DFT results

Within GGA-PBEsol, CsAs₃F₁₀ (Cm) (compare: mixture) is found to have a PBEsol band gap of 4.31 eV.
CaAl2O4 (P21/m) (compare: mixture) was studied in GGA-PBEsol, where its PBEsol band gap equals 5.12 eV.
Cr₂(CN₂)₃ (R3̄c) (compare: mixture) was studied in GGA-PBEsol, where its PBEsol band gap equals 1.14 eV.
Ni₃CdZn₂ (P4/mmm) (compare: mixture) was studied in GGA-PBEsol, where its PBEsol band gap equals 0.00 eV.
NaW₂O₆ (P4/mmm) (compare: elements) was studied in GGA-PBEsol, where its PBEsol band gap equals 0.00 eV.